Task: estimate the r²SCAN result for Sc3Cu2Ga9 [Immm].
Answer: principal component of the electric field gradient at the copper site -0.54 ×10²¹ V/m², quadrupole asymmetry parameter for copper 0.17, unsigned quadrupole coupling constant (QCC) of Cu 2.87 MHz and maximum copper nuclear quadrupole resonance (NQR) frequency 1.44 MHz

Task: estimate the r²SCAN result for Hf2Cr3Co [C2/m, monoclinic].
Answer: principal component of the electric field gradient at the hafnium site -5.79 ×10²¹ V/m², quadrupole asymmetry parameter for hafnium 0.16, unsigned quadrupole coupling constant (QCC) of Hf 472 MHz, maximum hafnium nuclear quadrupole resonance (NQR) frequency 101 MHz, principal component of the electric field gradient at the cobalt site -6.06 ×10²¹ V/m² and quadrupole asymmetry parameter for cobalt 0.31

Task: estimate the r²SCAN result for Nb2Ni3Pt3 [R32].
Answer: principal component of the electric field gradient at the niobium site 3.22 ×10²¹ V/m², quadrupole asymmetry parameter for niobium 0.02, unsigned quadrupole coupling constant (QCC) of Nb 24.9 MHz, maximum niobium nuclear quadrupole resonance (NQR) frequency 4.15 MHz, principal component of the electric field gradient at the nickel site -4.44 ×10²¹ V/m² and quadrupole asymmetry parameter for nickel 0.70

Q: What does r2SCAN+U give for CuIrF6 [C2/c, monoclinic]?
A: The principal component of the electric field gradient at the copper site is 26.7 ×10²¹ V/m², the quadrupole asymmetry parameter for copper is 0.12, the unsigned quadrupole coupling constant (QCC) of Cu is 142 MHz and the maximum copper nuclear quadrupole resonance (NQR) frequency is 71.1 MHz.

Q: What does r2SCAN+rVV10 give for Pb2Np3S8 [C2/m, monoclinic]?
A: The principal component of the electric field gradient at the lead site is 9.34 ×10²¹ V/m² and the quadrupole asymmetry parameter for lead is 0.62.

Q: What does r²SCAN give for CsSbBrF3 [P-1, triclinic]?
A: The principal component of the electric field gradient at the cesium site is 0.98 ×10²¹ V/m², the quadrupole asymmetry parameter for cesium is 0.58, the unsigned quadrupole coupling constant (QCC) of Cs is 0.081 MHz, the maximum cesium nuclear quadrupole resonance (NQR) frequency is 0.017 MHz, the principal component of the electric field gradient at the antimony site is -31.6 ×10²¹ V/m² and the quadrupole asymmetry parameter for antimony is 0.19.

Q: What does r²SCAN give for Sc2WFe3 [P63/mmc]?
A: The principal component of the electric field gradient at the iron site is -4.04 ×10²¹ V/m² and the quadrupole asymmetry parameter for iron is 0.02.

Task: estimate the r²SCAN result for FeRh3Zn2 [P4/mmm, tetragonal].
Answer: principal component of the electric field gradient at the iron site 0.68 ×10²¹ V/m², quadrupole asymmetry parameter for iron 0.00, principal component of the electric field gradient at the zinc site -0.27 ×10²¹ V/m², quadrupole asymmetry parameter for zinc 0.00, unsigned quadrupole coupling constant (QCC) of Zn 0.805 MHz and maximum zinc nuclear quadrupole resonance (NQR) frequency 0.242 MHz

Q: What does r²SCAN give for Mg4PdAg [P4/mmm]?
A: The principal component of the electric field gradient at the silver site is -1.42 ×10²¹ V/m² and the quadrupole asymmetry parameter for silver is 0.00.

Task: estimate the r²SCAN result for zinc monouranate [Cmmm, orthorhombic].
Answer: principal component of the electric field gradient at the zinc site -9.29 ×10²¹ V/m², quadrupole asymmetry parameter for zinc 0.41, unsigned quadrupole coupling constant (QCC) of Zn 27.4 MHz, maximum zinc nuclear quadrupole resonance (NQR) frequency 7.97 MHz, principal component of the electric field gradient at the uranium site -78.1 ×10²¹ V/m² and quadrupole asymmetry parameter for uranium 0.35

Task: estimate the r²SCAN result for ScTa3Mn8 [Cm, monoclinic].
Answer: principal component of the electric field gradient at the scandium site -0.51 ×10²¹ V/m², quadrupole asymmetry parameter for scandium 0.68, unsigned quadrupole coupling constant (QCC) of Sc 2.72 MHz and maximum scandium nuclear quadrupole resonance (NQR) frequency 0.554 MHz

Task: estimate the r2SCAN+U result for Rb2CuCoF6 [Cmmm, orthorhombic].
Answer: principal component of the electric field gradient at the rubidium site 1.06 ×10²¹ V/m², quadrupole asymmetry parameter for rubidium 0.18, unsigned quadrupole coupling constant (QCC) of Rb 3.43 MHz, maximum rubidium nuclear quadrupole resonance (NQR) frequency 1.72 MHz, principal component of the electric field gradient at the copper site -20.5 ×10²¹ V/m² and quadrupole asymmetry parameter for copper 0.71